Calculated properties

| Formula | Symmetry | Case | Functional | Remark | Result |
|---|---|---|---|---|---|
| orthorhombic Zn6Ag6Ba | Immm | - | r²SCAN | - | width of hyperbolic range 0.00 eV; mean interband ε2 from 800 to 2500 nm 50 |
| hexagonal BiLi2Cs4Sb | P-6m2 | - | r2SCAN+rVV10 shifted to the HSE06 gap | - | calculated onset above band gap 0.27 eV; onset of direct absorption at 10 per μm 1.79 eV; direct absorption at 589 nm 27 per μm; efficiency of an ideal solar cell 0.5 μm thick by direct absorption 25.6 % |
| YMoO3 | Pnma | - | r²SCAN | - | density 6.37 g/cm³; energy above competing phases 148 meV/atom; cohesive energy 6.46 eV/atom |
| cubic PdMg2Sc | F-43m | - | r²SCAN | - | formation energy -0.40 eV/atom |
| YScSe3 | C2 | - | r2SCAN+rVV10 shifted to the HSE06 gap | - | calculated onset above band gap 0.94 eV; onset of direct absorption at 10 per μm 2.73 eV; direct absorption at 589 nm 0.00 per μm; efficiency of an ideal solar cell 0.5 μm thick by direct absorption 8.2 % |
| cubic Mg3As2 | Ia-3 | vacancy on the As sublattice (V(As)), 8a (0, 0, 0) | DD-RSH-CAM | - | transition level above valence band (0/-1) 2.19 eV; transition level below conduction band (0/-1) 0.13 eV |
| orthorhombic Cd2HgTe3 | Cmc2_1 | - | r2SCAN+rVV10 | - | non-polar reference's energy above the crystal 145 meV/atom |
| orthorhombic SnH3Cl | Cmc2_1 | - | AFQMC | - | cohesive energy 2.508 eV/atom |
| triclinic Mg2Y13 | P-1 | - | r²SCAN | - | mean Bader charge (Y) 0.21 e; mean Bader charge (Mg) -1.34 e |
| monoclinic WSrBS5 | C2/m | - | r²SCAN | - | net magnetic moment 0.00 μB/atom |
| LaGdO3 | Pnma | - | r2SCAN and HSE06 | has imaginary modes | electronic permittivity 4.09; refractive index 2.02; birefringence 0.061; reflectance below the gap 0.114; electronic polarisability 9.56 Å³ per formula unit; highest polar longitudinal frequency 607 cm-1 |
| triclinic MnPO4F | P-1 | temperature: 300 K | r2SCAN+U | - | median free path (heat carriers) 45 nm; median speed (heat carriers) 3.8 km/s; median lifetime (heat carriers) 10 ps |